Simulation summary

Formula	Space group	Functional	Result
WSTe	P-6m2	PBE+D3(BJ)	cell volume V (6 atoms) 122.6 Å³; volume per atom 20.44 Å³
BaCo4Sn6	I-42m	r2SCAN	cell volume V (22 atoms) 438.5 Å³
LaTiPd2Zn	I-4m2	OFR2	cell volume V 193.4 Å³; number of formula units Z 2
ScClF2	Pmmn	HSE06+D3	cell volume V 140.3 Å³; number of formula units Z 2
Cu10Ge3	P63/m	r2SCAN	cell volume V (Z = 2) 325.8 Å³
Ti4SiC3	R-3m	r2SCAN	cell volume V (hexagonal axes, 48 atoms) 553.9 Å³
MgCd2Te3	P3m1	PBEsol	cell volume V (Z = 1) 203.7 Å³
ordered Mg0.5Zn0.5S	P-4m2	r2SCAN	cell volume V 84.36 Å³; number of atoms in the cell 4
In2Al5N4As3	Cm	PBEsol	cell volume V 447.3 Å³; number of atoms in the cell 28
YGa	Cmcm	vdW-DF2	cell volume V (Z = 4) 204.1 Å³
CuC3H6S3I	P-1	r2SCAN+rVV10	cell volume V 409.4 Å³; number of formula units Z 2; volume per atom 14.62 Å³
BaPbF2I2	R-3m	SevenNet-0 (machine-learned potential)	cell volume V (hexagonal axes) 604.5 Å³; number of formula units Z 3; volume per atom 33.58 Å³